At the r2SCAN level, MgZn2-type TmRu2 shows a resistivity–mean free path product along the worst axis of 14.4 ×10⁻¹⁶ Ω m² and a current spin polarisation P of 1 %.
According to r2SCAN, ZrAgZnSn [Pmmm, no. 47] has a resistivity–mean free path product along the worst axis of 23.0 ×10⁻¹⁶ Ω m².
According to r2SCAN, ordered AgGa0.5Al0.5 [C2/c, no. 15] has a resistivity–mean free path product along the worst axis of 12.5 ×10⁻¹⁶ Ω m².
According to r2SCAN, Mg2Rh5SiP2 [P4/mbm, no. 127] has a resistivity–mean free path product along the worst axis of 36.2 ×10⁻¹⁶ Ω m².